Computed values

crystal & space group & case & functional & remark & result & measured \\
\hline
Rb7GdO5 & P1 & - & DFT (r2SCAN) & - & mean atomic volume 24.6 Å³/atom & - \\
CaCd$_2$ & No. 191 & - & DFT (PBEsol) & - & mass density 5.937 g/cm3; mean nearest-neighbor separation 3.005 angstrom; unit cell dimension a 4.912 angstrom; unit-cell parameter c 3.546 angstrom; average Cd-site bond length (10 nearest neighbors) 3.212 angstrom & - \\
KCu$_4$P$_2$ & No. 166 & wavelength: 633, thickness: 10 & r2SCAN+rVV10, for the best-conducting or the mean polarisation & - & energy of the first plasmon for the polarisation of highest conductivity or averaged over polarisations 1.44 eV & - \\
BaAlPO3F2 & P-62c & - & PBE+D4 & doubtful & conduction-band effective mass 5.21 m₀ & - \\
CoF3 & R-3c & - & DFT (r2SCAN) & - & mass density 4.01 g/cm3; E$_{hull}$ (compound itself excluded from the hull) -138 meV/atom; cohesive energy per atom 4.00 eV/atom & density = 3.88 g/cm³ (hexagonal), cohesive energy = 3.77 eV per atom (heats of formation) \\
RhAl$_3$ & No. 187 & - & vdW-DF2 & - & mean atomic volume 16.7 Å³/atom & - \\
PmAg4Zn2 & I4/mmm & - & DFT (r2SCAN) & 4f levels left out & calculated band gap 0.00 eV & - \\
LaMg$_2$ & No. 227 & - & DFT (PBEsol) & - & mass density 3.812 g/cm3; mean nearest-neighbor separation 3.245 angstrom; unit cell dimension a 8.678 angstrom; average Mg-site bond length (6 nearest neighbors) 3.068 angstrom & density = 3.677 g/cm³, a = 8.77 Å (Cu2Mg type (C15)) \\